crystal	symmetry	method	unit cell volume (hexagonal axes, Z = 3) [Å³]	volume per atom [Å³]
SnPbSe2	R-3m, no. 166	DFT (r2SCAN)	340.8	28.40